[r2SCAN+rVV10] Be1 Te4 Zn3 (R3m): decomposition energy (negative if stable) = 22 meV/atom
[r2SCAN meta-GGA] ordered Sc₀.₂₅In₀.₅Ga₀.₂₅N (Pmm2): lowest q = 0 optical phonon frequency ν_opt (minus sign if imaginary) = -125.0 cm^-1
[r2SCAN meta-GGA] Ga3 Si2 Y3 (Cmcm): average net Bader charge per Y atom = 1.58 e, average net Bader charge per Ga atom = -0.79 e, average net Bader charge per Si atom = -1.18 e
[r2SCAN meta-GGA] Au1 Ga3 La2 Pt4 (P4̄m2): density of states at the Fermi level with spin-orbit coupling = 0.36 per eV per atom
[r2SCAN+rVV10 with HSE06 band edges] SiC₂N₄ (100) (Pn3̄m) with a WC (101̄0) (P6̄m2) overlayer (remark: this method failed a lab check: a barrier's change between two metals on one substrate): n-type barrier height = 3.76 eV, p-type barrier height = 1.80 eV
[r2SCAN+U] Co3 F8 Rb2 (C2/m): magnetic polarization J = 0.49 T
[HSE06 hybrid DFT] m-ZrO₂, molybdenum interstitial (remark: further charges may be stable): transition level ε(6+/5+) measured from the VBM = 0.48 eV, transition level ε(6+/5+) measured down from the CBM = 4.78 eV, transition level ε(5+/4+) measured from the VBM = 1.53 eV, transition level ε(5+/4+) measured down from the CBM = 3.73 eV, transition level ε(4+/3+) measured from the VBM = 2.00 eV, transition level ε(4+/3+) measured down from the CBM = 3.25 eV
[r2SCAN meta-GGA] Cr3 Fe1 W2 (R3̄m): W 5d projected DOS at the Fermi level (states/eV per W atom) = 0.85, Cr 3d projected DOS at the Fermi level (states/eV per Cr atom) = 0.85, Fe 3d projected DOS at the Fermi level (states/eV per Fe atom) = 0.85
[r2SCAN+rVV10 with HSE06 band edges] P-4m2 AlInP2(112) [zincblende (110)] on Fd-3m Mg2GeO4(110): VBM of AlInP₂ relative to Mg₂GeO₄ = 2.52 eV, CBM of AlInP₂ relative to Mg₂GeO₄ = -0.539 eV
[r2SCAN + SOC] Sc2 Se3 (R3̄) (remark: The undoped crystal's own electrons and holes change the coefficient by 10 μV/K or more up to 10¹⁸ per cm³ at 900 K, and the second set's often at heavier doping and lower temperature too. Those values hang on the gap, and on giving electrons and holes the same relaxation time. r2SCAN usually makes a gap too narrow. HSE06 gives these bands a gap of 1.68 eV): intrinsic electrical conductivity divided by the relaxation time at 600 K = 0.00015 ×10¹⁸ per Ω m s, intrinsic electrical conductivity divided by the relaxation time at 900 K = 0.010 ×10¹⁸ per Ω m s
[r2SCAN with HSE06 band edges] Bi2 O13 P4 (C2/c), lanthanum-on-bismuth substitution (remark: further charges may be stable): no-phonon line energy for electron trapping by the defect in charge state +1 = 5.25 eV, relaxation energy for electron capture in charge state +1 = 1.44 eV, avg. phonon energy (e⁻ capture at q = +1) = 72 meV, lower bound on the HR factor for electron capture at charge +1 = 20.0, classical nonradiative multiphonon (NMP) barrier for electron capture in charge state +1 = 2.50 eV, peak emission energy E_em for electron capture at charge +1 (if radiative) = 3.80 eV
[r2SCAN meta-GGA] Al1 S1 (Pnnm): atomic volume = 23 A^3/atom
[r2SCAN+U] Cu1 La3 O6 (P2/m): r2SCAN+U BTE 4ph share of heat-carrying phonon scattering at room temperature = 6.2 %
[r2SCAN meta-GGA] W2AlB2 (Cmmm): volumetric mass density = 12.48 g/cm3, cohesion energy = 6.68 eV/atom, total density of states (TDOS) at E_F = 0.31 per eV per atom
[PET-OMat (a learned potential that was trained on PBE), at its own relaxed structure and not DFT's] Pt2 Tm1 (Fd3̄m): formation enthalpy = -1.1 eV/atom
[r2SCAN+rVV10 with HSE06 band edges] O1-NiO2 (P-3m1), interstitial Ni: transition level ε(4+/2+) measured from the VBM = 0.40 eV, transition level ε(4+/2+) measured down from the CBM = 2.09 eV